Computed values

BaCd2AgZn in I4mm / r²SCAN / unit cell volume 255.8 Å³ / number of atoms in the cell 10
CdMn3O6 in R-3 / r²SCAN+U / cell volume (hexagonal axes, 60 atoms) 649.8 Å³ / volume per atom 10.83 Å³